Calculated properties

Crystal & Space group & Functional & Unit-cell volume [Å³] & Number of formula units Z \\
\hline
AlPd$_2$Ga & Cmcm & HSEsol & 224.1 & 4 \\